DFT results

With r²SCAN+U, we obtain for MnSnSb2O8 (Cmmm) a heat capacity at constant volume (50 K) of 26 J/(mol K), a heat capacity at constant volume (100 K) of 85 J/(mol K), a heat capacity at constant volume (200 K) of 174 J/(mol K), a heat capacity at constant volume (298 K) of 223 J/(mol K), a heat capacity at constant volume (600 K) of 276 J/(mol K) and a heat capacity at constant volume (1000 K) of 290 J/(mol K). With r2SCAN, we obtain for Cr5Ge3 (I4/mcm, #140) a heat capacity at constant volume (50 K) of 53.6 J/(mol K), a heat capacity at constant volume (100 K) of 126.4 J/(mol K), a heat capacity at constant volume (200 K) of 175.2 J/(mol K), a heat capacity at constant volume (298 K) of 188.0 J/(mol K), a heat capacity at constant volume (600 K) of 196.8 J/(mol K) and a heat capacity at constant volume (1000 K) of 198.4 J/(mol K). Calculations on Cs2MnTe2 (Ibam) with r²SCAN+rVV10 yield a heat capacity at constant volume (50 K) of 80.5 J/(mol K), a heat capacity at constant volume (100 K) of 107.5 J/(mol K), a heat capacity at constant volume (200 K) of 119.5 J/(mol K), a heat capacity at constant volume (298 K) of 122.5 J/(mol K), a heat capacity at constant volume (600 K) of 124.0 J/(mol K) and a heat capacity at constant volume (1000 K) of 124.5 J/(mol K). Calculations on KNa2BN2 (I4/mmm, #139) with r2SCAN yield a heat capacity at constant volume (50 K) of 26.4 J/(mol K), a heat capacity at constant volume (100 K) of 65.4 J/(mol K), a heat capacity at constant volume (200 K) of 102.0 J/(mol K), a heat capacity at constant volume (298 K) of 117.0 J/(mol K), a heat capacity at constant volume (600 K) of 135.6 J/(mol K) and a heat capacity at constant volume (1000 K) of 143.4 J/(mol K). With r²SCAN+rVV10, we obtain for In2S3 (Cmc2_1, #36) a heat capacity at constant volume (50 K) of 35.5 J/(mol K), a heat capacity at constant volume (100 K) of 70.0 J/(mol K), a heat capacity at constant volume (200 K) of 103.5 J/(mol K), a heat capacity at constant volume (298 K) of 114.0 J/(mol K), a heat capacity at constant volume (600 K) of 122.0 J/(mol K) and a heat capacity at constant volume (1000 K) of 123.5 J/(mol K). Experiment gives In2S3 (I41/amd) a heat capacity of 118 J/(mol K) (298.15 K). With r²SCAN+U, we obtain for SrV2O5 (Pmmn, #59) a heat capacity at constant volume (50 K) of 20.8 J/(mol K), a heat capacity at constant volume (100 K) of 60.0 J/(mol K), a heat capacity at constant volume (200 K) of 117.6 J/(mol K), a heat capacity at constant volume (298 K) of 148.0 J/(mol K), a heat capacity at constant volume (600 K) of 182.4 J/(mol K) and a heat capacity at constant volume (1000 K) of 192.8 J/(mol K). With r2SCAN, we obtain for AgNO3 (R3c, #161) a heat capacity at constant volume (50 K) of 34.0 J/(mol K), a heat capacity at constant volume (100 K) of 57.0 J/(mol K), a heat capacity at constant volume (200 K) of 73.0 J/(mol K), a heat capacity at constant volume (298 K) of 84.0 J/(mol K), a heat capacity at constant volume (600 K) of 106.0 J/(mol K) and a heat capacity at constant volume (1000 K) of 116.5 J/(mol K). Experimentally, AgNO3 (Pbca) has a heat capacity of 93.05 J/(mol K) (298 K). Calculations on BaN (C2/m) with r²SCAN+rVV10 yield a heat capacity at constant volume (50 K) of 16.6 J/(mol K), a heat capacity at constant volume (100 K) of 30.2 J/(mol K), a heat capacity at constant volume (200 K) of 41.2 J/(mol K), a heat capacity at constant volume (298 K) of 44.6 J/(mol K), a heat capacity at constant volume (600 K) of 47.8 J/(mol K) and a heat capacity at constant volume (1000 K) of 49.0 J/(mol K). With r²SCAN+rVV10, we obtain for Bi10Te3 (R-3m, #166) a heat capacity at constant volume (50 K) of 218 J/(mol K), a heat capacity at constant volume (100 K) of 290 J/(mol K), a heat capacity at constant volume (200 K) of 315 J/(mol K), a heat capacity at constant volume (298 K) of 320 J/(mol K), a heat capacity at constant volume (600 K) of 324 J/(mol K) and a heat capacity at constant volume (1000 K) of 324 J/(mol K). Calculations on MgZn3F8 (Cm, #8) with r2SCAN yield a heat capacity at constant volume (50 K) of 54 J/(mol K), a heat capacity at constant volume (100 K) of 131 J/(mol K), a heat capacity at constant volume (200 K) of 218 J/(mol K), a heat capacity at constant volume (298 K) of 256 J/(mol K), a heat capacity at constant volume (600 K) of 287 J/(mol K) and a heat capacity at constant volume (1000 K) of 295 J/(mol K). With r2SCAN, we obtain for CaNb3O6 (Immm, #71) a heat capacity at constant volume (50 K) of 19 J/(mol K), a heat capacity at constant volume (100 K) of 71 J/(mol K), a heat capacity at constant volume (200 K) of 153 J/(mol K), a heat capacity at constant volume (298 K) of 194 J/(mol K), a heat capacity at constant volume (600 K) of 233 J/(mol K) and a heat capacity at constant volume (1000 K) of 243 J/(mol K). Calculations on Ba2Hf3O8 (C2/m) with r2SCAN yield a heat capacity at constant volume (50 K) of 60 J/(mol K), a heat capacity at constant volume (100 K) of 125 J/(mol K), a heat capacity at constant volume (200 K) of 214 J/(mol K), a heat capacity at constant volume (298 K) of 261 J/(mol K), a heat capacity at constant volume (600 K) of 306 J/(mol K) and a heat capacity at constant volume (1000 K) of 317 J/(mol K). With r²SCAN+rVV10, we obtain for Cu2WS4 (P-42m, #111) a heat capacity at constant volume (50 K) of 43.4 J/(mol K), a heat capacity at constant volume (100 K) of 88.9 J/(mol K), a heat capacity at constant volume (200 K) of 137.2 J/(mol K), a heat capacity at constant volume (298 K) of 154.7 J/(mol K), a heat capacity at constant volume (600 K) of 169.4 J/(mol K) and a heat capacity at constant volume (1000 K) of 172.9 J/(mol K). Calculations on CdGa4As4S (R3m, #160) with r2SCAN yield a heat capacity at constant volume (50 K) of 71 J/(mol K), a heat capacity at constant volume (100 K) of 147 J/(mol K), a heat capacity at constant volume (200 K) of 213 J/(mol K), a heat capacity at constant volume (298 K) of 232 J/(mol K), a heat capacity at constant volume (600 K) of 245 J/(mol K) and a heat capacity at constant volume (1000 K) of 248 J/(mol K). With r²SCAN+rVV10, we obtain for Ba2AuTe2F2 (P-4m2, #115) a heat capacity at constant volume (50 K) of 80.5 J/(mol K), a heat capacity at constant volume (100 K) of 131.6 J/(mol K), a heat capacity at constant volume (200 K) of 161.0 J/(mol K), a heat capacity at constant volume (298 K) of 168.0 J/(mol K), a heat capacity at constant volume (600 K) of 172.9 J/(mol K) and a heat capacity at constant volume (1000 K) of 174.3 J/(mol K). Calculations on Mn3WO6 (R3, #146) with r²SCAN+U yield a heat capacity at constant volume (50 K) of 33 J/(mol K), a heat capacity at constant volume (100 K) of 88 J/(mol K), a heat capacity at constant volume (200 K) of 161 J/(mol K), a heat capacity at constant volume (298 K) of 198 J/(mol K), a heat capacity at constant volume (600 K) of 234 J/(mol K) and a heat capacity at constant volume (1000 K) of 243 J/(mol K). Calculations on Mg2Cu (Fddd, #70) with r2SCAN yield a heat capacity at constant volume (50 K) of 16.2 J/(mol K), a heat capacity at constant volume (100 K) of 43.5 J/(mol K), a heat capacity at constant volume (200 K) of 64.2 J/(mol K), a heat capacity at constant volume (298 K) of 69.6 J/(mol K), a heat capacity at constant volume (600 K) of 73.5 J/(mol K) and a heat capacity at constant volume (1000 K) of 74.4 J/(mol K). As measured, it has a heat capacity of 73.86 J/(mol K) (291 to 373 K, mean over 18-100 C). Calculations on CuInCr4S8 (F-43m, #216) with r2SCAN yield a heat capacity at constant volume (50 K) of 53 J/(mol K), a heat capacity at constant volume (100 K) of 151 J/(mol K), a heat capacity at constant volume (200 K) of 267 J/(mol K), a heat capacity at constant volume (298 K) of 308 J/(mol K), a heat capacity at constant volume (600 K) of 337 J/(mol K) and a heat capacity at constant volume (1000 K) of 344 J/(mol K). Calculations on BeB2C2 (Pmmn, #59) with r2SCAN yield a heat capacity at constant volume (50 K) of 1.0 J/(mol K), a heat capacity at constant volume (100 K) of 7.5 J/(mol K), a heat capacity at constant volume (200 K) of 32.0 J/(mol K), a heat capacity at constant volume (298 K) of 55.0 J/(mol K), a heat capacity at constant volume (600 K) of 95.5 J/(mol K) and a heat capacity at constant volume (1000 K) of 112.5 J/(mol K). With r²SCAN+rVV10, we obtain for ZrNI (R-3m) a heat capacity at constant volume (50 K) of 17.1 J/(mol K), a heat capacity at constant volume (100 K) of 35.7 J/(mol K), a heat capacity at constant volume (200 K) of 53.7 J/(mol K), a heat capacity at constant volume (298 K) of 62.7 J/(mol K), a heat capacity at constant volume (600 K) of 71.1 J/(mol K) and a heat capacity at constant volume (1000 K) of 73.5 J/(mol K). Calculations on AgAlO2 (Pna21) with r2SCAN yield a heat capacity at constant volume (50 K) of 21.2 J/(mol K), a heat capacity at constant volume (100 K) of 37.6 J/(mol K), a heat capacity at constant volume (200 K) of 60.8 J/(mol K), a heat capacity at constant volume (298 K) of 74.4 J/(mol K), a heat capacity at constant volume (600 K) of 91.2 J/(mol K) and a heat capacity at constant volume (1000 K) of 96.4 J/(mol K). Calculations on Sr2O(CN2) (R-3m, #166) with r2SCAN yield a heat capacity at constant volume (50 K) of 25.2 J/(mol K), a heat capacity at constant volume (100 K) of 63.0 J/(mol K), a heat capacity at constant volume (200 K) of 99.6 J/(mol K), a heat capacity at constant volume (298 K) of 114.6 J/(mol K), a heat capacity at constant volume (600 K) of 132.6 J/(mol K) and a heat capacity at constant volume (1000 K) of 141.0 J/(mol K). Calculations on HfZr2Ni4Bi2Sb2 (I-42m, #121) with r2SCAN yield a heat capacity at constant volume (50 K) of 78 J/(mol K), a heat capacity at constant volume (100 K) of 178 J/(mol K), a heat capacity at constant volume (200 K) of 243 J/(mol K), a heat capacity at constant volume (298 K) of 260 J/(mol K), a heat capacity at constant volume (600 K) of 271 J/(mol K) and a heat capacity at constant volume (1000 K) of 273 J/(mol K). Calculations on SrMg2Pd (Cmcm, #63) with r2SCAN yield a heat capacity at constant volume (50 K) of 37.6 J/(mol K), a heat capacity at constant volume (100 K) of 70.4 J/(mol K), a heat capacity at constant volume (200 K) of 90.4 J/(mol K), a heat capacity at constant volume (298 K) of 95.2 J/(mol K), a heat capacity at constant volume (600 K) of 98.8 J/(mol K) and a heat capacity at constant volume (1000 K) of 99.2 J/(mol K).